With r2SCAN, we obtain for tetragonal thallium lanthanum copper fluoride (TlLaCu₂F₈) (I422) a conventional cell volume of 372.5 Å³, a number of formula units Z of 2 and a volume per atom of 15.52 Å³. Calculations on monoclinic GeN₄Si₂ (P2₁/m) with LDA yield a volume of the unit cell (14 atoms) of 152.7 Å³ and a volume per atom of 10.90 Å³.